r2SCAN predicts that MnCuAu<sub>2</sub> (P4/mmm, tetragonal) has an avg. Bader charge (Mn) of 1.03 e, an avg. Bader charge (Cu) of 0.31 e and an avg. Bader charge (Au) of -0.67 e.
r2SCAN+rVV10 gives Sn<sub>2</sub>SeS<sub>3</sub> (Cm, monoclinic) an E<sub>form</sub> of -0.49 eV per atom.
r2SCAN gives Mg<sub>2</sub>In<sub>6</sub>Sn (P-1, triclinic) a tin 5p occupation number per atom of 2.7 and a centroid of the occupied Sn 5p PDOS (E<sub>F</sub> = 0) of -3.12 eV.
HSE06 gives a neutral Rh vacancy in RhPt (P4/nmm) (32-atom cell, Rh-rich) (remark: doubtful: it includes the strain energy of another functional's geometry) a ΔE<sub>f</sub> of 1.40 eV.
HISS+SOC gives InAs (P-6m2, hexagonal) a mean density of states in a window of roughly ±0.2 eV centred on E<sub>F</sub> of 0.412 states/eV per atom.
RPA@r2SCAN predicts that α-Hf has a relative energy E<sub>rel</sub> (reference: R-3m structure) of -34.54 meV atom⁻¹.
r2SCAN+U gives NiCoGeO<sub>4</sub> (Imma, orthorhombic) a stabilisation energy of spiral magnetic order with respect to the lowest-energy collinear order of 0.0 meV per magnetic atom, a magnitude of the spin-spiral wave vector q of 0 ° per nm and a deviation from collinearity of the nearest mutually rotated spins in the spin spiral of 0.00 deg.
LDA gives TiMo<sub>2</sub>Ge<sub>6</sub> (C222, orthorhombic) a mean density of states in a window of roughly ±0.4 eV centred on E<sub>F</sub> of 0.407 states/eV per atom.
PBEsol predicts that CuCoS2 (P21/m) has a shear modulus (VRH average) of 34.52 GPa, an aggregate Young's modulus Y (VRH) of 94.36 GPa, a maximum phonon frequency at Γ (simulation cell) of 433.3 cm^-1, an isotropic Poisson ratio (VRH) of 0.367, a v<sub>L</sub> (polycrystal) of 5.732 km s⁻¹ and a transverse sound velocity v<sub>t</sub> of the polycrystalline aggregate of 2.629 km s⁻¹.
r2SCAN+rVV10 gives Fr<sub>2</sub>KEuBr<sub>6</sub> (Fm-3m, cubic) an electron effective mass m* of 4.70 m_0.
r2SCAN+U+rVV10 gives FeOCl (Pmmn, orthorhombic) an iron 3d occupation number per atom of 5.7, a normalized first moment of the occupied Fe 3d projected density of states about the VBM of -5.72 eV, an oxygen 2p occupation number per atom of 5.2, a normalized first moment of the occupied O 2p projected density of states about the VBM of -3.01 eV, a chlorine 3p occupation number per atom of 5.5 and a normalized first moment of the occupied Cl 3p projected density of states about the VBM of -1.99 eV.
r2SCAN predicts that LaZrNi<sub>2</sub>Ge<sub>2</sub> (P-3m1, trigonal) has a minimum Ni–Ge interatomic distance of 2.43 Å, a minimum Zr–Ni interatomic distance of 2.73 Å and a minimum La–Ge interatomic distance of 3.20 Å.